compound & space group & case & functional & remark & result \\
\hline
GaBa$_3$N$_3$ & P2$_1$/c & - & HSEsol & - & formation energy -0.6 eV per atom \\
ordered CdI$_{0.5}$Br$_{1.5}$ & C2/m & - & HSE & - & computed E$_g$ (1L) 3.85 eV \\
NbSe2Cl2 & P-1 & interstitial H & r2SCAN+rVV10 with HSE06 band edges & - & number of unpaired electrons (q = +1) 0.00; number of unpaired electrons (q = 0) 1; number of unpaired electrons (q = -1) 0.00 \\
Ba3PuNb2O9 & P-3m1 & - & HSE & - & computed E$_{gap}$ 0.0 eV \\
CrMn$_2$Tl$_3$F$_9$ & C2/m & - & r2SCAN+U & - & size of the spin moment per manganese atom with spin-orbit interaction included 4.22 Bohr magnetons; size of the spin moment per chromium atom with spin-orbit interaction included 3.14 Bohr magnetons \\
TeO2 & P-1 & electrons & r2SCAN+SOC & - & maximum power factor per unit relaxation time (PF/τ) at 300 K 18 ×10¹⁰ W/(m K² s); maximum power factor per unit relaxation time (PF/τ) at 600 K 31 ×10¹⁰ W/(m K² s); maximum power factor per unit relaxation time (PF/τ) at 900 K 36 ×10¹⁰ W/(m K² s) \\
Re2O3(PO4)2 & Pnma & - & r²SCAN & - & magnetic moment 0.0 Bohr magnetons per atom \\
Pt$_3$YSb & I4mm & - & HSE & - & computed E$_{gap}$ 0.0 eV \\
CeAgCsBr$_6$ & P-31c & - & r2SCAN+rVV10 & - & principal component of the electric field gradient at the cesium site -6.10 ×10²¹ V/m²; η$_Q$(Cs) 0.00; absolute value of the nuclear quadrupole coupling constant of cesium 0.506 MHz; position of the highest-frequency peak in the cesium NQR spectrum 0.108 MHz; principal component of the electric field gradient at the silver site 0.54 ×10²¹ V/m²; η$_Q$(Ag) 0.00 \\
Cs5CuGe2S8 & Immm & - & r²SCAN & - & magnetic moment 0.0 Bohr magnetons per atom \\
Nb$_5$TiC$_2$As$_2$ & Amm2 & - & mBEEF & doubtful: it includes the strain energy of another functional's geometry & mixing energy relative to Nb$_3$CAs and Ti$_3$CAs in the Cmcm structure -27.37 meV per atom \\
Co$_5$Mn & Cmmm & - & r²SCAN & - & C$_{11}$ 273 GPa; C$_{12}$ 140 GPa; C$_{13}$ 142 GPa; C$_{22}$ 366 GPa; C$_{23}$ 58.5 GPa; C$_{33}$ 367 GPa \\
Ni$_3$Na$_2$O$_5$ & P-1 & - & r2SCAN+U & - & energy relative to competing phases 40 meV per atom \\
In$_9$Cu$_2$Sr$_3$ & Immm & - & r²SCAN & - & Fermi-level density of states 0.34 per eV per atom \\
ZrPtBa$_3$Se$_2$S$_4$ & P2$_1$/c & - & r²SCAN & - & atomic volume 28 A^3/atom \\
GaIn$_{14}$Zn & Cmmm & - & r²SCAN & - & ε$_2$^inter(0.5 eV) 80; ε$_2$^inter(0.75 eV) 50; ε$_2$^inter(1 eV) 36; ε$_2$^inter(1.25 eV) 36; ε$_2$^inter(1.5 eV) 37; ε$_2$^inter(2 eV) 14 \\
Co$_3$YGe$_2$ & P6/mmm & - & r²SCAN & - & Ge 4p orbital occupancy per atom 3.0; occupied Ge 4p band center relative to the Fermi level -4.00 eV \\
HfAgYS$_4$ & Imma & - & r2SCAN+SOC & - & VB spin splitting 0.00 meV; valence-band spin-splitting coefficient α 0.00 eV Å; energy separation of the spin-split conduction bands 0.00 meV; conduction-band spin-splitting coefficient α 0.00 eV Å \\
ZnSr$_2$O$_2$ClBr & I4mm & - & GAM & - & formation energy -2.0 eV per atom \\
Au$_2$SbAsS$_4$ & P1 & -3% biaxial strain in the (010) plane & HSE & - & computed minimum direct energy gap 2.247 eV \\
CeCs$_2$Se$_2$Cl$_2$ & I4/mmm & - & HSE & - & computed E$_{gap}$ 1.0 eV \\
LaPtAl3 & Pnma & - & r²SCAN & - & formation energy -0.9 eV per atom \\
InAuAgLa & F-43m & - & r²SCAN & - & λ$_{dip}$ (reflectance) 450 nm; reflectivity at the dip 31 % \\
Ni-diopside (NiCaSi$_2$O$_6$) & - & - & Boltzmann equation in r2SCAN+U & - & relative contribution of phonon coherences to the lattice thermal conductivity at 300 K (BTE, r2SCAN+U) 7.00 %; mean relative phonon linewidth at 300 K (BTE, r2SCAN+U) 1.30 % \\